Within r2SCAN+rVV10, PbB2S3F2 in P31m, trigonal is found to have a crystal density of 4.537 g cm⁻³, an average distance from each atom to its closest neighbor of 1.773 angstrom, an a of 5.587 angstrom, a cell parameter along the c axis of 4.915 angstrom and an average distance from S to its 2 nearest neighbors of 1.944 angstrom.
Within r2SCAN, Ga3Mn2 in P-3m1, trigonal is found to have a crystal density of 6.63 g cm⁻³, an energy relative to competing phases of 53 meV per atom, a cohesive energy per atom of 3.15 eV per atom and a DOS at EF of 0.34 per eV per atom.
Within vdW-DF3-opt2, Cs2Cl in P-3m1, trigonal is found to have a crystal density of 2.74 g cm⁻³, an energy relative to competing phases of 69 meV per atom and a DOS at EF of 0.43 per eV per atom.
Within r2SCAN+rVV10, SiC9 in Pnnm, orthorhombic is found to have a crystal density of 2.57 g cm⁻³, an energy relative to competing phases of 148 meV per atom, a cohesive energy per atom of 7.34 eV per atom and a DOS at EF of 0.05 per eV per atom.